Calculations on P42/mnm RuO2(110) on Fm-3m Ag(100), fit 2 with r²SCAN+rVV10 yield a work of separation of 1.46 J/m², a shortest distance across of 2.14 Å and a contact potential of 1.20 eV.
Calculations on orthorhombic Si$_2$CN$_4$(100) with a cubic Mg$_2$Sn(111) overlayer with r²SCAN+rVV10 yield a work of separation of 1.02 J/m², a shortest distance across of 1.98 Å and an interface dipole of -1.37 eV.
With r²SCAN+rVV10, we obtain for Cu(001) on Ta-ended TaN(0001) (ε-TaN structure) a work of separation of 4.63 J/m², a work of adhesion (at most twice the metal's surface energy) of 4.04 J/m², a contact angle of 0 degrees and a spacing of 1.99 Å.
Calculations on orthorhombic PbCl$_2$(001) with an orthorhombic GeSe(100) overlayer with r²SCAN+rVV10 yield a work of separation of 0.315 J/m², a shortest distance across of 3.40 Å and an interface dipole of -0.0308 eV.
Calculations on rhombohedral MoS$_2$(0001) with a tetragonal YSi$_2$(001) overlayer with r²SCAN+rVV10 (remark: this method failed a lab check: work of separation) yield a work of separation of 0.350 J/m².
Calculations on chalcopyrite MgGeAs$_2$(001) with a hexagonal V$_2$AlC(0001) overlayer with r²SCAN+rVV10 (remark: this method failed a lab check: work of separation) yield a work of separation of 3.23 J/m².
Calculations on CrB-type NiB(111) with a fcc Pt(111) overlayer with r²SCAN+rVV10 yield a work of separation of 4.20 J/m², a shortest distance across of 2.02 Å and a contact potential of 0.474 eV.
With r²SCAN+rVV10, we obtain for antifluorite Be$_2$C(111) with a 6H SiC(0001)B overlayer a work of separation of 2.69 J/m², a shortest distance across of 1.74 Å and an interface dipole of -0.565 eV.